Calculated properties

- P63/mmc MoTe2(0001) on Pnma SnS(100): r2SCAN+rVV10 with HSE06 band edges VBO (MoTe$_{2}$ relative to SnS) -0.355 eV
- AlGa$_{3}$N$_{4}$(010) [wurtzite (11-20)] grown on InGaN$_{2}$(010) [wurtzite (10-10)]: r2SCAN+rVV10 with HSE06 band edges VBO (AlGa$_{3}$N$_{4}$ relative to InGaN$_{2}$) -0.46 eV, CBO (AlGa$_{3}$N$_{4}$ relative to InGaN$_{2}$) 1.68 eV
- Pnma LaGaO3(100) on F-43m AlAs(110): r2SCAN+rVV10 with HSE06 band edges VBO (LaGaO$_{3}$ relative to AlAs) -3.86 eV, CBO (LaGaO$_{3}$ relative to AlAs) -0.33 eV
- AgLaOS(001) grown on ZnGa$_{2}$O$_{4}$(100): r2SCAN+rVV10 with HSE06 band edges VBO (AgLaOS relative to ZnGa$_{2}$O$_{4}$) 2.43 eV, CBO (AgLaOS relative to ZnGa$_{2}$O$_{4}$) 0.41 eV
- InI(001) grown on GaAs(110): r2SCAN+rVV10 with HSE06 band edges VBO (InI relative to GaAs) -0.48 eV, CBO (InI relative to GaAs) -0.37 eV
- Fm-3m Li2Se(110) on Ibam SiSe2(010): r2SCAN+rVV10 with HSE06 band edges VBO (Li$_{2}$Se relative to SiSe$_{2}$) 0.857 eV, CBO (Li$_{2}$Se relative to SiSe$_{2}$) 1.88 eV
- LaOCl(001) grown on Si(110), coincidence cell 2: r2SCAN+rVV10 with HSE06 band edges VBO (LaOCl relative to Si) -3.63 eV, CBO (LaOCl relative to Si) 0.855 eV
- trigonal Si$_{3}$N$_{4}$(10$\bar{1}$0) grown on SiC$_{2}$N$_{4}$(110): r2SCAN+rVV10 with HSE06 band edges VBO (Si$_{3}$N$_{4}$ relative to SiC$_{2}$N$_{4}$) -0.24 eV, CBO (Si$_{3}$N$_{4}$ relative to SiC$_{2}$N$_{4}$) 0.34 eV